First-principles data

## CsNiO2 [C2/m]
r2SCAN+U results
ΔE vs. competing phases: -4 meV per atom

## U4Ga7Al6 [Im-3m]
DFT (PBE) results
ΔE vs. competing phases: 18 meV per atom

## Tl2ZnBr4 [P42/mcm]
r2SCAN+rVV10 results
ΔE vs. competing phases: 30 meV per atom

## BeP2O6 (beryllium polyphosphate) [No. 9]
r2SCAN+rVV10 results
ΔE vs. competing phases: 36 meV per atom

## AgCuO2 [No. 12]
r2SCAN meta-GGA results
ΔE vs. competing phases: 28 meV per atom
total DOS at the Fermi energy: 0.15 per eV per atom

## Ra5O(O2)F6 [Cm]
r2SCAN+rVV10 results
ΔE vs. competing phases: 28 meV per atom

## GaNi [No. 191]
r2SCAN meta-GGA results
ΔE vs. competing phases: -2 meV per atom
total DOS at the Fermi energy: 0.36 per eV per atom

## Hf2InNbO8 [No. 1]
r2SCAN meta-GGA results
ΔE vs. competing phases: 40 meV per atom
atomisation energy per atom: 6.81 eV/atom

## Br2GeI4Pt [No. 1]
rev-vdW-DF2 results
ΔE vs. competing phases: 44 meV per atom

## OsTeS [P213]
r2SCAN meta-GGA results
ΔE vs. competing phases: 90 meV per atom

## K2CuAuBr6 [P21/c]
r2SCAN+rVV10 results
ΔE vs. competing phases: -1 meV per atom
atomisation energy per atom: 2.86 eV/atom

## GdRu4Si3B [P4/nmm]
DFT (PBE) results
ΔE vs. competing phases: 99 meV per atom
atomisation energy per atom: 6.23 eV/atom
total DOS at the Fermi energy: 0.46 per eV per atom